Computed values

When Rb2UCl6 (P21/c) is calculated with r²SCAN+U, the calculated VBM–CBM gap is 1.92 eV.
When Cs3Hg2NiF9 (P-3m1) is calculated with HSE06, the calculated minimum direct energy gap is 3.42 eV and the calculated fundamental gap including spin–orbit effects is 3.00 eV.
We ran r²SCAN with spin–orbit coupling on free holes in chalcopyrite InGaSb2 (remark: The undoped crystal's own electrons and holes change the coefficient by 10 μV/K or more up to 10¹⁸ per cm³ at 300 K, up to 10¹⁹ at 600 K and up to 10¹⁹ at 900 K, and the second set's often at heavier doping and lower temperature too. Those values, of which some even have their sign reversed, hang on the gap, and on giving electrons and holes the same relaxation time. r2SCAN usually makes a gap too narrow. HSE06 gives these bands a gap of 0.39 eV) and found that its thermopower at 600 K for a doping level of 1e+18 cm⁻³ is -24 uV/K, its thermopower at 600 K for a doping level of 1e+19 cm⁻³ is 240 uV/K and its thermopower at 600 K for a doping level of 1e+20 cm⁻³ is 128 uV/K.
When KSr4(BO3)3 (Ama2) is calculated with r2SCAN, the shear modulus is 44 GPa and the tensile modulus is 113 GPa.
We ran HSE06 on Tl3Co2PaO6 (C2/m) and found that its magnitude of the largest Co magnetic moment within atomic spheres is 2.65 μB.
We ran HSE06 with spin–orbit coupling on electron carriers in Cd2Ge2As3P (C2) and found that its thermopower at 900 K for a doping level of 1e+18 cm⁻³ is -299 uV/K and its thermopower at 900 K for a doping level of 1e+19 cm⁻³ is -138 uV/K.
When ramanite-(Rb) (RbB5O6(OH)4·2H2O) is calculated with r²SCAN+rVV10 (remark: without LO-TO splitting), the highest Γ-point phonon frequency is 3517 cm⁻¹.
When the interface of β-Ga0.75Al1.25O3 with β-Ga0.5Al1.5O3, coherently strained to (−201)-oriented β-Ga0.75Al1.25O3 is calculated with a dielectric-dependent hybrid with spin–orbit coupling, the CBO (second layer − the first layer) is 0.182 eV, the calculated band gap E_g of the first layer is 6.704 eV and the calculated band gap E_g of the second layer is 6.984 eV.
When IrPt2Ag (Pmmm) (with the lattice vectors of IrPt2Cu) is calculated with PET-OMat-S (machine-learned potential), the wavenumber of the lowest-lying optical phonon at the Brillouin zone centre (negative if imaginary) is 105.8 cm⁻¹.
We ran HSE06 on Ca2ZnSb2 (Cmc21) and found that its calculated minimum direct energy gap is 1.00 eV, its calculated fundamental gap including spin–orbit effects is 0.49 eV and its calculated min. direct gap (incl. SOC) is 0.82 eV.
When cupric hydrogen phosphate (CuHPO4) (R-3) is calculated with r²SCAN+U, the site-averaged Cu spin moment (incl. induced contributions) is 1 μB.
We ran HISS on Pd2Mg3 (P-3m1) and found that its wavenumber of the lowest-lying optical phonon at the Brillouin zone centre (negative if imaginary) is 110.7 cm⁻¹.
When rock-salt tin monophosphide is calculated with r2SCAN, the shear modulus is 49.5 GPa, the tensile modulus is 124 GPa, the Poisson's ratio σ is 0.25, the density is 5.81 g/cm^3, the modulus of hydrostatic compression is 82.1 GPa and the universal elastic anisotropy index is 0.37. Experimentally, it has a density of 5.86 g/cm³ (NaCl type, high-pressure phase quenched to ambient, powder X-ray diffraction).
When Ni2CuSi4 (R-3m) is calculated with r2SCAN, the ħω_p is 6.17 eV, the Fermi-surface rms average of v_F is 9.07 ×10⁵ m/s, the ρλ is 12.1 ×10⁻¹⁶ Ω m², the minimum plasma frequency is 3.62 eV, the Drude plasma energy (maximum over directions) is 7.11 eV and the product of resistivity and electron mean free path along the most favourable axis is 9.21 ×10⁻¹⁶ Ω m².
We ran r2SCAN on Ag2InGeS4 (I-4) and found that its visible light transmittance of a 10 nm film is 65 %, its spectral width of the hyperbolic regime is 0.09 eV and its average imaginary part of the interband relative permittivity (800–2500 nm) is 1.0.
We ran r2SCAN on a-(In2O3)0.515(ZnO)0.485 (remark: a learned potential made the glass) and found that its ε(0) is 14.583.
We ran r2SCAN on Ra2CaSeO6 (Fm-3m) and found that its ΔE(VB1–VB2) is 0.00 eV.
We ran r2SCAN on MgCoCu (Imma) and found that its total magnetic moment per atom is 0.00 μB per atom.
We ran r2SCAN on CuRhSnSe4 (Imma) and found that its formation enthalpy is -0.48 eV atom⁻¹.
We ran r2SCAN on Pd5InAs (P4/mmm) and found that its dimensionless electron–phonon coupling (EPC) strength λ is 0.11, its partial λ of the lowest three phonon branches relative to λ_tot is 31 %, its superconducting T_c is 0.00 K, its T_c^aniso is 0.00 K, its electronic specific heat coefficient γ including electron-phonon enhancement is 2.7 mJ/(K² mol of formula units) and its total density of states at E_F (spin up + spin down) is 0.15 per eV per atom.
We ran r²SCAN with spin–orbit coupling on holes in HfTiSe4 (P2/m) (remark: The undoped crystal's own electrons and holes change the coefficient by 10 μV/K or more up to 10¹⁹ per cm³ at 300 K, up to 10²⁰ at 600 K and up to 10²⁰ at 900 K, and the second set's often at heavier doping and lower temperature too. Those values hang on the overlap, and on giving electrons and holes the same relaxation time. r2SCAN can close a real gap. HSE06 gives these bands a gap of 0.27 eV) and found that its thermopower at 300 K for a doping level of 1e+18 cm⁻³ is 11 uV/K, its thermopower at 300 K for a doping level of 1e+19 cm⁻³ is 24 uV/K, its thermopower at 300 K for a doping level of 1e+20 cm⁻³ is 74 uV/K and its thermopower at 300 K for a doping level of 1e+21 cm⁻³ is 27 uV/K.
When a statistically disordered mixed crystal of ZrSi0.5Ge1.5 (Cmcm) is calculated with r2SCAN, the mean atomic volume is 17.9 Å^3/atom.
When tetragonal BaNi2As2 (I4/mmm) is calculated with r2SCAN, the reflectance at 450 nm is 29 %, the reflectance at 550 nm is 33 %, the reflectance at 633 nm is 40 % and the reflectance at 650 nm is 42 %.
When anti-CdCl2-type yttrium hypocarbide is calculated with LAK, the formation enthalpy is -0.30 eV atom⁻¹.
We ran r2SCAN on the (001) face of K2Y4Cu4Se9 (C2/m) (top layer Se, then Y, Se and Cu, from the bulk band edges) and found that its surface ionization potential is 4.52 eV.
When Sc2AgLi (Cmcm) is calculated with OFR2, the density of states N(E) averaged over approximately E_F ± 0.2 eV is 1.029 states/eV per atom.
We ran r2SCAN on KNO3 phase IV (Pnma) and found that its CBM effective mass is 9.50 m₀.
When N on O's site next to a vacancy of Al in rhombohedral LaAlO3 (R-3c) is calculated with HSE06 (remark: N_O–v_Al(+5) may not be converged; the host may rearrange around v_Al(+2); a lower state of v_Al(+2) may be missing), the association energy ((N_O–V_Al)^5+ formed from N_O^3+ + V_Al^2+, energy released on pairing) is 7.17 eV.
When O_i in In3GaO6 (Ia-3) is calculated with r²SCAN with HSE06 band edges, the zero-phonon line energy E_ZPL for capture of an electron by the defect with charge +1 is 1.82 eV, the reorganization energy for electron capture by the q = +1 defect is 0.84 eV, the ⟨ħω⟩ (e⁻ capture, initial q = +1) is 59 meV, the S (Huang–Rhys, lower bound) for e⁻ capture at q = +1 is 14.2, the classical barrier height E_b for radiationless electron capture at defect charge +1 is 0.29 eV and the photoluminescence peak energy for radiative recombination of a conduction-band electron with the defect in charge state +1 is 0.98 eV.
We ran HSE06 on MgAl6As4Te4 (F-43m) and found that its calculated VBM–CBM gap is 2.34 eV.
When LiMn3Sb2 (P4/nmm) is calculated with r2SCAN, the maximum local magnetic moment is 4.19 μB, the saturation magnetization is 0.44 T, the magnitude of the spin polarisation P at the Fermi energy is 64 % and the energy advantage of parallel spin alignment over the best alternative arrangement is -116 meV per magnetic atom.
We ran r²SCAN+D3(BJ) on W2HfS5Te (Cm) and found that its calculated VBM–CBM gap is 0.33 eV.